Simulation summary

Compound, Symmetry, Functional, Heat of formation [eV/atom]
TaIr2Co, Amm2, DFT-PBEsol, -0.53
MgIrZn intermetallic, Amm2, PET-MAD-S 1.6 (machine-learned potential), -0.36
cesium bromide Cs12Br13, C2/m, r2SCAN+rVV10, -1.96
Mg6S2Se3Te, Pm, DFT-PBEsol, -1.19
magnesium zinc manganese sulfide MgZnMn4S8, C2/m, DFT-r2SCAN, -0.95
Sc2NbRh5B2, P4/mbm, DFT-r2SCAN, -0.81
copper indium gallium selenide Cu2InGaSe4, I-4, DFT-r2SCAN, -0.47
Zr2Zn2Al intermetallic, I4/mmm, DFT-r2SCAN, -0.36
V3Ga4 intermetallic, P4/nmm, DFT-r2SCAN, -0.26
ZrAuCu intermetallic, P-6m2, r2SCAN+rVV10, -0.40
scandium copper zinc silicide Sc3CuZn3Si2, P-62m, DFT-r2SCAN, -0.64
rubidium lead titanium chloride RbPbTiCl6, P1, r2SCAN+U+rVV10, -1.82